{"compound": "Ca2RuSbO7", "space_group": "Imma, #74", "method": "DFT (r2SCAN)", "maximum altermagnetic spin splitting [eV]": 0.39, "mean altermagnetic spin-splitting energy ⟨ΔE⟩ [eV]": 0.057, "energy by which the lowest altermagnetic ordering is favored over its best non-AM competitor [meV per magnetic atom]": 0.2}